Crystal; Space group; Method; Result
ScFe₂Ge₂; I4/mmm; r²SCAN; "electrons per atom (filled shells, Ge 4p) 3.3; band centre from the Fermi level (filled shells, Ge 4p) -3.70 eV"
MgNi₆In₆; Immm; r²SCAN; "electrons per atom (filled shells, Ni 3d) 8.9; band centre from the Fermi level (filled shells, Ni 3d) -1.74 eV; electrons per atom (filled shells, In 5s) 1.2; band centre from the Fermi level (filled shells, In 5s) -6.02 eV; electrons per atom (filled shells, In 5p) 2.4; band centre from the Fermi level (filled shells, In 5p) -3.71 eV"